DFT results

Task: estimate the SevenNet-0 (machine-learned potential) result for CrNb3C4 (Pm-3m).
Answer: min. optical phonon freq. at Γ (imag. as negative) 84.61 cm^-1

Q: What does DFT (LDA) give for NaO (Cmce)?
A: The ⟨ε∞⟩ is 2.486 and the long-wavelength index of refraction (isotropic average) is 1.577.

In the lab, NbNaO3 (perovskite type) shows a density of 4.556 g/cm³ (X-ray cell volume).
Task: estimate the DFT (r2SCAN) result for T1-phase NbNaO3.
Answer: energy above the hull (EAH) 9 meV/atom, cohesive energy 5.94 eV/atom and volumetric mass density 4.62 g/cm^3

Q: What does DFT-PBEsol give for CoTa15 (Cmmm)?
A: The volumetric mass density is 16.76 g/cm^3, the mean nearest-neighbour (NN) spacing is 2.781 Å, the lattice parameter a is 6.507 Å, the b is 9.235 Å, the lattice parameter c is 9.147 Å and the Ta-site bond length averaged over the 8 nearest neighbours is 2.818 Å.